## Tl2Mg2US6 (C2/m, No. 12)
r²SCAN+rVV10 results
V_zz at the Tl nucleus: -8.43 ×10²¹ V/m²
quadrupole asymmetry parameter for thallium: 0.13
V_zz at the Mg nucleus: 0.111 ×10²¹ V/m²
quadrupole asymmetry parameter for magnesium: 0.08
Mg NQCC (absolute value): 0.534 MHz
highest NQR transition frequency for Mg: 0.160 MHz

## NiPd3Zn4 (I4/mmm, No. 139)
r2SCAN meta-GGA results
V_zz at the Zn nucleus: 0.67 ×10²¹ V/m²
quadrupole asymmetry parameter for zinc: 0.57
Zn NQCC (absolute value): 1.97 MHz
highest NQR transition frequency for Zn: 0.559 MHz

## MoFePt6 (P4/mmm)
r2SCAN meta-GGA results
V_zz at the Mo nucleus: 1.77 ×10²¹ V/m²
Mo NQCC (absolute value): 0.942 MHz
highest NQR transition frequency for Mo: 0.265 MHz
V_zz at the Fe nucleus: 6.45 ×10²¹ V/m²

## Ba4PdAg3 (Pmm2, No. 25)
r2SCAN meta-GGA results
V_zz at the Pd nucleus: -5.01 ×10²¹ V/m²
quadrupole asymmetry parameter for palladium: 0.85
Pd NQCC (absolute value): 79.9 MHz
highest NQR transition frequency for Pd: 21.7 MHz